DFT results

rhombohedral InKBr3 [#146] | DFT (PBEsol) | unit cell volume (hexagonal axes, Z = 6): 1059 Å³ | volume per atom: 35.30 Å³
monoclinic SnNiY2Se6 [#11] | r2SCAN+rVV10 | unit cell volume: 464.0 Å³ | number of formula units Z: 2 | volume per atom: 23.20 Å³